LiScSe6Zr2 in P-31m, #162 / r2SCAN+rVV10 / total magnetization 0.00 μB per formula unit
AlSr2Zn in R3m, #160 / r²SCAN / net moment per formula unit 0.00 μB
Cu3Nb2O8 in P-1, #2 / r2SCAN+U / magnetic moment per formula unit 0.00 μB
HfMoSnTe6 in P3, #143 / r2SCAN+rVV10 / total spin moment 0.00 μB/formula unit
MnO6Ta2 in P-31m, #162 / r2SCAN+U / magnetic moment 0.00 μB/formula unit
Sc3Co2Pd4Sn3 in I4/mmm / r²SCAN (remark: the magnetic order is undecided) / total magnetization 2.54 μB per formula unit
Ba3RhAs3 in Cmcm / r²SCAN (remark: the magnetic order is undecided) / magnetic moment 0.00 μB/formula unit
AsBLi in P-3m1, #164 / r²SCAN / total spin moment 0.00 μB/formula unit